In3AlSb2As2 [C2] was studied in r2SCAN, where its unit cell volume equals 481.8 Å³, its number of formula units Z equals 2 and its volume per atom equals 30.12 Å³.

LiCu₃SiTe₄ [P-43m] was studied in PBEsol, where its unit-cell volume (9 atoms) equals 210.2 Å³.

PbSiGe₆ [I-4] was studied in PET-OMAD-S (machine-learned potential), where its unit cell volume equals 388.6 Å³ and its number of formula units Z equals 2.

Zr₂SiO₃ [P-6m2] was studied in MACE-MPA-0 (machine-learned potential) (remark: doubtful: it relaxed to a cell whose proportions differ from the given one's by over 8%), where its unit cell volume (Z = 1) equals 94.62 Å³ and its volume per atom equals 15.77 Å³.

Within LDA, GeSi3 [Fmm2] is found to have a unit-cell volume of 339.3 Å³ and a number of atoms in the cell of 16.

Within r2SCAN, Ag₂B₂Te₂SSe [C2] is found to have a volume of the conventional unit cell of 330.5 Å³ and a number of formula units Z of 2.

Within PBEsol, Ni₂Cu [Immm] is found to have a cell volume V (Z = 2) of 63.94 Å³ and a volume per atom of 10.66 Å³.

Cu₄Ag₂Al₉ [C2/m] was studied in N12, where its cell volume (Z = 2) equals 439.6 Å³.